Simulation summary

PBEsol predicts that rhombohedral Cs2LuScTe4 in R-3m, no. 166 has a unit-cell volume (hexagonal axes) of 853.1 Å³, a number of formula units Z of 3 and a volume per atom of 35.55 Å³.
BEEF-vdW predicts that orthorhombic PrPt in Pnma, no. 62 has a unit cell volume of 202.7 Å³ and a number of formula units Z of 4.
SevenNet-0 (machine-learned potential) predicts that hexagonal BeGa2P2S in P-6m2, no. 187 has a unit cell volume (6 atoms) of 117.3 Å³.
SevenNet-l3i5 (machine-learned potential) predicts that TaSbO5 in C2/m has a volume of the unit cell (Z = 4) of 395.6 Å³.
HISS gives orthorhombic Al4CaPb2Pt2Sr in Amm2, no. 38 a volume of the conventional unit cell of 443.0 Å³ and a number of formula units Z of 2.
r2SCAN gives Y2Te3 in Fddd a volume of the conventional unit cell (Z = 16) of 2833 Å³.
r2SCAN predicts that LaAu2Al2 in P4/nmm has a conventional cell volume of 208.0 Å³, a number of atoms in the cell of 10 and a volume per atom of 20.80 Å³.
SevenNet-l3i5 (machine-learned potential) predicts that monoclinic HfMn2Sb2Ta3 in Pm, no. 6 has a cell volume V of 144.0 Å³ and a number of formula units Z of 1.
PBEsol gives tetragonal GeS2SiY4 in I-4m2, no. 119 a conventional cell volume of 357.6 Å³, a number of formula units Z of 2 and a volume per atom of 22.35 Å³.
SevenNet-l3i5+D3(BJ) (machine-learned potential) predicts that orthorhombic ClGaTe in Pnnm, no. 58 has a volume of the unit cell (Z = 4) of 348.5 Å³.
r2SCAN gives cubic CuNi4Y in F-43m, no. 216 a volume of the unit cell (24 atoms) of 315.1 Å³.
PBE gives SmPt2Al3 in P6/mmm a volume of the conventional unit cell (6 atoms) of 108.7 Å³ and a volume per atom of 18.11 Å³.
PBEsol gives monoclinic Ge3O8Si in C2/m, no. 12 a unit cell volume of 216.3 Å³, a number of formula units Z of 2 and a volume per atom of 9.011 Å³.
AM05 gives In2NP in P3m1 a unit cell volume (Z = 1) of 80.68 Å³.
r2SCAN gives monoclinic Ac2Mn2S5 in C2/m, no. 12 a unit-cell volume of 421.6 Å³ and a number of atoms in the cell of 18.
CHGNet 0.3.0 (machine-learned potential) gives rhombohedral AsFHg2 in R3m, no. 160 (remark: doubtful: it relaxed to a cell whose proportions differ from the given one's by over 8%) a unit cell volume (hexagonal axes, Z = 3) of 317.0 Å³ and a volume per atom of 26.42 Å³.